Calculated properties

With r2SCAN+rVV10, we obtain for SrAl2Sb2 (R-3m, #166) a ΔE_hull of 36 meV atom⁻¹, a cohesive energy (E_coh) of 3.57 eV per atom, a D_calc of 4.29 g/cm³ and an E_form (SOC) of -0.562 eV per atom.
With r2SCAN+rVV10, we obtain for CsSrAsS4 (P21/m, #11) a ΔE_hull of 0.0 meV atom⁻¹, a cohesive energy (E_coh) of 3.83 eV per atom and a D_calc of 3.44 g/cm³.
Calculations on C18H18Br2N2 (P21/c, #14) with r2SCAN+rVV10 yield a ΔE_hull of 255 meV atom⁻¹, a cohesive energy (E_coh) of 4.84 eV per atom and a D_calc of 1.66 g/cm³.
With r2SCAN+U, we obtain for Li3MnF5 (P-1, #2) a ΔE_hull of 59 meV atom⁻¹ and a D_calc of 3.08 g/cm³.
Calculations on RuOF3 (P212121, #19) with r2SCAN meta-GGA yield a ΔE_hull of 0.0 meV atom⁻¹, a cohesive energy (E_coh) of 4.06 eV per atom and a D_calc of 4.80 g/cm³.
Calculations on SrCoWO6 (C2, #5) with r2SCAN+U yield a ΔE_hull of 130 meV atom⁻¹ and a D_calc of 5.98 g/cm³.
Calculations on ZnRuSbO6 (P42nm, #102) with r2SCAN meta-GGA yield a ΔE_hull of 37 meV atom⁻¹, a cohesive energy (E_coh) of 4.40 eV per atom, a D_calc of 6.42 g/cm³ and an E_form (SOC) of -1.357 eV per atom.
With r2SCAN+rVV10, we obtain for C6H10N4O6 (C2/c, #15) a ΔE_hull of 442 meV atom⁻¹, a cohesive energy (E_coh) of 4.38 eV per atom and a D_calc of 1.61 g/cm³.
Calculations on NaScZrO4 (Pmc21, #26) with r2SCAN meta-GGA yield a ΔE_hull of 15 meV atom⁻¹, a cohesive energy (E_coh) of 6.53 eV per atom and a D_calc of 4.35 g/cm³.
Calculations on LaAg2BiO2S2 (P4mm) with r2SCAN meta-GGA yield a ΔE_hull of 48 meV atom⁻¹, a cohesive energy (E_coh) of 4.40 eV per atom, a D_calc of 7.45 g/cm³ and an E_form (SOC) of -1.402 eV per atom.
With r2SCAN meta-GGA, we obtain for Sr5B4TeO14 (P4/mnc, #128) a ΔE_hull of 0.0 meV atom⁻¹, a cohesive energy (E_coh) of 5.93 eV per atom, a D_calc of 4.57 g/cm³ and an E_form (SOC) of -2.771 eV per atom.
Calculations on Cs3PO3S (P21/m, #11) with r2SCAN meta-GGA yield a ΔE_hull of 0.0 meV atom⁻¹, a cohesive energy (E_coh) of 4.22 eV per atom and a D_calc of 4.26 g/cm³.